| formula | space group | case | method | remark | result |
|---|---|---|---|---|---|
| Cd2BeS2Se | Imm2 | - | r2SCAN+D3(BJ) | - | calculated smallest valence-to-conduction band gap at the same k-point 1.740 eV |
| CsUVBr6 | P312 | - | r2SCAN+U+rVV10 | - | energy above the convex hull 88 meV per atom; theoretical density 4.20 g/cm^3; formation enthalpy with spin-orbit coupling -1.576 eV atom⁻¹ |
| hexagonal La2O3 | P-3m1 | (Sr_La–F_O) defect complex | HSE06 hybrid DFT | shallow levels aren't counted | most positive stable charge state 1 e; lowest stable net charge -2 e |
| Pt3NaO4 | Pm-3n | - | r2SCAN meta-GGA | - | shear modulus 72.6 GPa; Young's modulus E 196 GPa; Poisson's ratio 0.35; theoretical density 12.1 g/cm^3; modulus of hydrostatic compression 220 GPa; universal elastic anisotropy index 0.03 |
| BaF2(111) (fluorite structure) with a Bi(0001) overlayer | - | - | r2SCAN+rVV10 | this method failed a lab check: a work of adhesion's change between two substrates | work of separation (WoS) 0.21 J/m^2; adhesion work (no more than twice the surface energy of the metal) 0.21 J/m^2; equilibrium contact angle 108 degrees |
| CaO2 | C2/c | ε_[010] = +1%, uniaxial | r2SCAN+D4 | - | static dielectric constant 8.9 |
| BaHfP2O8 | C2/m | - | HSE06 hybrid DFT | - | calculated band gap 6.75 eV |
| Ti5Rh4Pd | Pmmm | - | r2SCAN meta-GGA | - | Ti 3d partial density of states at the Fermi level per eV per Ti atom 1.28; Rh 4d partial density of states at the Fermi level per eV per Rh atom 0.41; Pd 4d partial density of states at the Fermi level per eV per Pd atom 0.37 |
| C2/m Ta2Te3(20-1) on P63/mmc Ti2GaN(0001) | - | - | r2SCAN+rVV10 | - | work of interfacial separation 1.89 J/m^2; minimum distance across the interface d_min 2.57 Å; work function difference (film minus the substrate) -0.04 eV |
| Mn2ScB6 | Immm | - | SevenNet-l3i5 (machine-learned potential) | without LO-TO splitting | highest Γ-point phonon frequency 1001 cm-1 |
| S-ended Ti2SC(0001) (211 MAX structure) with a Mg(0001) overlayer | - | - | r2SCAN+rVV10 | - | work of separation (WoS) 2.11 J/m^2; adhesion work (no more than twice the surface energy of the metal) 1.33 J/m^2; equilibrium contact angle 0 degrees; equilibrium interface separation deq 1.96 Å |
| Ca2PdAg6 | C2/m | - | r2SCAN meta-GGA | - | Im ε_inter at ħω = 3 eV 4.0; Im ε_inter at ħω = 5 eV 4.8 |